First-principles data

r²SCAN + SOC predicts that holes in K2NaGaP2 (space group Ibam) has a S (300 K, doping 1e+18 cm⁻³) of 698 uV/K, a S (300 K, doping 1e+19 cm⁻³) of 499 uV/K, a S (300 K, doping 1e+20 cm⁻³) of 302 uV/K and a S (300 K, doping 1e+21 cm⁻³) of 113 uV/K.